Computed values

Formula, Space group, System, Functional, (-/2-) double acceptor level above the valence band [eV], (-/2-) double acceptor level below the conduction band [eV]
B-Ta2O5, #15, iridium incorporated on the tantalum sublattice (IrTa), r2SCAN with HSE06 band edges, 2.77, 1.93